DFT results

compound	space group	theory	result
Sc4La4Sb3As	Amm2	MACE-MPA-0 (machine-learned potential)	unit-cell volume 634.0 Å³; number of formula units Z 2
Sc6InGa2S3	C2/m	r²SCAN	unit-cell volume (24 atoms) 474.1 Å³